Rh3Ir2Pd (space group P4/mmm) / r²SCAN / unscreened free-electron (Drude) plasma energy 7.39 eV / smallest eigenvalue of the unscreened plasma frequency tensor 6.38 eV / −ε1/ε2 at 633 nm 0.98 / αs (opaque sample) 18 % / light transmittance τv of a 10 nm layer 10 % / spectral width of the hyperbolic regime 0.00 eV
Al2Te4O11 (space group P21/c) / r2SCAN shifted to the HSE06 gap / principal refractive index at 589 nm (27° from a) 1.98 / refractive index nb at 589 nm 2.04 / refractive index at 589 nm at 17° to the c axis 2.06
Na2S5 (space group Pnma), electrons / HSE06+SOC / absolute Seebeck coefficient S(T = 600 K) at doping level N = 1e+18 cm⁻³ -732 μV K⁻¹ / absolute Seebeck coefficient S(T = 600 K) at doping level N = 1e+19 cm⁻³ -534 μV K⁻¹ / absolute Seebeck coefficient S(T = 600 K) at doping level N = 1e+20 cm⁻³ -336 μV K⁻¹ / absolute Seebeck coefficient S(T = 600 K) at doping level N = 1e+21 cm⁻³ -146 μV K⁻¹
tungsten digermanide (space group I4/mmm) / PBEsol+SOC / superconducting Tc (mu* = 0.10) 0.72 K / superconducting Tc (mu* = 0.16) 0.00 K
Sr3ZnON2 (space group P4/mmm) / r²SCAN / cell volume per atom 18.4 Å3/atom
cubic BeSe(110) grown on brownmillerite-type Ca2Al2O5(010) / r2SCAN+rVV10 with HSE06 band edges / band offset VBM(BeSe) − VBM(Ca2Al2O5) 2.19 eV / band offset CBM(BeSe) − CBM(Ca2Al2O5) 0.24 eV
rhombohedral holmium oxyfluoride, hole carriers / r2SCAN+SOC / peak relaxation-time-normalized power factor at 300 K 18 ×10¹⁰ W/(m K² s) / peak relaxation-time-normalized power factor at 600 K 31 ×10¹⁰ W/(m K² s) / peak relaxation-time-normalized power factor at 900 K 35 ×10¹⁰ W/(m K² s)
TlYGeBr6 (space group P312) / r2SCAN+rVV10 / mean Bader effective charge QB of Tl 0.73 e / mean Bader effective charge QB of Y 2.08 e / mean Bader effective charge QB of Ge 1.03 e / mean Bader effective charge QB of Br -0.64 e
Cd4ZnS3Se2 (space group Cm), neutral H_i center, relative to the pure elements, supercell of 30 atoms / r²SCAN / E_form 2.14 eV
Zn2NI (space group Pnma) / Boltzmann equation in the hybrid HSE06 / relative coherence contribution to the lattice thermal conductivity at 300 K (BTE, HSE06) 16.69 % / ratio of largest to smallest principal lattice thermal conductivity at 300 K from the phonon Boltzmann equation at the HSE06 level 1.35 / phonon thermal conductivity κph in the direction where it is lowest, from the Boltzmann equation with HSE06 at 300 K 1.43 W/m-K / average phonon linewidth-to-frequency ratio at 300 K from the Boltzmann transport equation with HSE06 5.87 % / average lattice thermal conductivity at 300 K (HSE06) 1.6 W/m-K
SrAl2Si2O8 (space group C2/c) / r²SCAN (remark: without LO-TO splitting) / highest Γ-point phonon frequency 1102 cm^-1
BaAcF5 (space group C2/c) / r²SCAN / calculated direct band gap with SOC 7.33 eV
Sc2B (space group P-3m1), at the lattice parameters of Sc2C / HSE06+D3(BJ) / lowest zone-centre optic mode frequency (negative when imaginary) 176.2 cm^-1
monolayer GeS/Ta(110) / r2SCAN+rVV10 with HSE06 band edges (remark: the sheet didn't stay whole; this method failed a lab check: a barrier's change between two contacts, against spectra) / n-type SBH 1.281 eV / p-type SBH 1.118 eV
C21H15BrN2S (space group P-1) / r2SCAN+rVV10 shifted to the HSE06 gap / calculated absorption threshold measured from the band-gap energy 0.05 eV / direct absorption edge (α = 10 μm⁻¹) 2.93 eV / direct-transition absorption coefficient α(589 nm) 0.00 per μm / η_max of an ideal 0.5 μm thick solar cell (direct transitions only) 5.1 %
Ba6Tc2ON6 (space group R-3) / r²SCAN / mean Bader effective charge QB of Ba 1.37 e / mean Bader effective charge QB of Tc 1.07 e / mean Bader effective charge QB of O -1.45 e / mean Bader effective charge QB of N -1.43 e
Ca2Pd2Sb (space group C2/c) / r²SCAN (remark: metallic, and in good metals electrons carry most of the heat) / B/G 2.65 / longitudinal wave velocity 4.14 km s⁻¹ / transverse elastic wave velocity vt 2.07 km s⁻¹ / average speed of sound 2.33 km s⁻¹ / Debye characteristic temperature 245 K / lower limit of lattice thermal conductivity 0.58 W/m-K
SnGeSi10 (space group P3m1), In substituting for Sn, 1 in 4 / WC (remark: doubtful: it includes the strain energy of another functional's geometry) / substitution energy E_sub 0.23 eV
Zn2Si (space group Immm) / HSE06 / calculated band-gap energy 0.00 eV
Nb2V2C3 (space group C2/m) / r²SCAN (remark: metallic, and in good metals electrons carry most of the heat) / B/G 1.62 / longitudinal wave velocity 7.98 km s⁻¹ / transverse elastic wave velocity vt 4.64 km s⁻¹ / average speed of sound 5.15 km s⁻¹ / Debye characteristic temperature 681 K / lower limit of lattice thermal conductivity 1.9 W/m-K
Sc3Cu4Sn2Si2 (space group Immm) / r²SCAN / ρ × λ (worst axis) 50.3 ×10⁻¹⁶ Ω m²
MgPd2P (space group Pnma) / r²SCAN / cell volume per atom 15.5 Å3/atom
Ce3Al (space group P63/mmc) / BEEF-vdW / magnetic moment 0.87 μ_B/atom
Ca6Rh2Sn (space group Immm) / r²SCAN / N(EF) 0.41 per eV per atom